Computed values

GGA-PBEsol run on Be4CdSnS6 (P2/m, monoclinic) finished: formation energy per atom = -0.50 eV/atom
DFT-LDA run on tungsten digermanide (WGe2) (I4/mmm, tetragonal) finished: formation energy per atom = -0.03 eV/atom
GGA-PBEsol run on Ni5CuSb2 (R-3m, rhombohedral), R-3m site ordering, fraction of unlike pairs = 50% finished: formation energy per atom = -0.02 eV/atom
r²SCAN run on V3FePt6 (P21/m) finished: formation energy per atom = -0.53 eV/atom
r²SCAN run on calcium zirconate (CaZrO3) (R3c, rhombohedral) finished: formation energy per atom = -3.58 eV/atom; vs observed: CaZrO3 (Pnma): formation enthalpy -1765.2 kJ/mol (298 K)
r²SCAN run on In5GaAs2Sb4 (Cm) finished: formation energy per atom = -0.27 eV/atom
r²SCAN run on ScAgAu4 (C2/m) finished: formation energy per atom = -0.42 eV/atom
r2SCAN+rVV10 run on Na2SnS3·7H2O (P-1, triclinic) finished: formation energy per atom = -1.06 eV/atom
r2SCAN+rVV10 run on C14H6N4O7 (P21) finished: formation energy per atom = -0.04 eV/atom
r²SCAN run on BaCaMgAu2 (I-4m2) finished: formation energy per atom = -0.65 eV/atom
PET-OMAD-S (machine-learned potential) run on SrCd2Br5Cl (Cm, monoclinic) finished: formation energy per atom = -1.41 eV/atom
BEEF-vdW run on Sr3CaZn2 (P4/mmm) finished: formation energy per atom = -0.16 eV/atom